Formula & Symmetry & Functional & Result \\
\hline
LuNi2B2C & I4/mmm & DFT-r2SCAN & unit cell volume (12 atoms) 124.8 Å³; volume per atom 10.40 Å³ \\
L10 FePt & P4/mmm & DFT-r2SCAN & volume of the conventional unit cell 27.83 Å³; number of atoms in the cell 2; volume per atom 13.91 Å³ \\
Mo$_2$HfN$_2$ & Immm & DFT-HSE06 & conventional cell volume (10 atoms) 117.7 Å³ \\
simple cubic bismuth & - & PET-MAD-S 1.6 (machine-learned potential) & unit-cell volume 34.45 Å³; number of atoms in the cell 1; volume per atom 34.45 Å³ \\
PbSe$_2$ (lead diselenide) & Pa$\bar{3}$ & GFN1-xTB (tight binding) & unit-cell volume 328.8 Å³; number of formula units Z 4 \\
PtSr$_2$Se & R$\bar{3}$m & DFT-PBEsol & cell volume (hexagonal axes, Z = 3) 346.6 Å³ \\
Hg$_5$Se$_4$Te & I$\bar{4}$m2 & MACE-MPA-0 (machine-learned potential) & cell volume V 645.4 Å³; number of formula units Z 2 \\
tistarite (titanium sesquioxide) & - & DFT-PBE & cell volume (hexagonal axes, Z = 6) 315.9 Å³ \\